YLiTeSe (R3m, rhombohedral); DFT-PBEsol; formation energy: -1.50 eV/atom